CsLuCl4 [P2/c] was studied in DFT-PBE, where its unit cell volume (12 atoms) equals 458.6 Å³.
HfSnCl₈ [#3] was studied in PBE+D3(BJ), where its cell volume V equals 274.5 Å³, its number of atoms in the cell equals 10 and its volume per atom equals 27.45 Å³.
Hg4AlBr4 [P-1] was studied in r²SCAN+D4, where its conventional cell volume (Z = 2) equals 559.4 Å³.
Y₂Fe₃Al [#166] was studied in DFT-r2SCAN, where its cell volume V (hexagonal axes) equals 315.2 Å³ and its number of formula units Z equals 3.
Zr₄NS [#109] was studied in DFT-r2SCAN, where its unit cell volume equals 446.2 Å³ and its number of atoms in the cell equals 24.
V5Pb [Cmmm] was studied in DFT-HSE06, where its cell volume equals 175.4 Å³ and its number of formula units Z equals 2.
α′-Ag3In [Pm-3m] was studied in DFT-PBE, where its unit cell volume (4 atoms) equals 76.02 Å³ and its volume per atom equals 19.01 Å³.
NaCuCl2 [P3m1] was studied in DFT-PBE, where its unit cell volume equals 97.28 Å³ and its number of atoms in the cell equals 4.
Within PET-OMat-S (machine-learned potential), Ti5S4 [I4/m] is found to have a volume of the conventional unit cell of 298.3 Å³, a number of formula units Z of 2 and a volume per atom of 16.57 Å³.
ordered LuSe₀.₇₅S₀.₂₅ [#221] was studied in DFT-PBEsol, where its cell volume equals 165.8 Å³ and its number of atoms in the cell equals 8.
Within DFT-r2SCAN, CaGdTiNbO₆ [#9] is found to have a cell volume (80 atoms) of 957.6 Å³.
Na₂La₂SbCl₅ [#139] was studied in PBEsol+D3(BJ), where its unit-cell volume equals 632.8 Å³ and its number of atoms in the cell equals 20.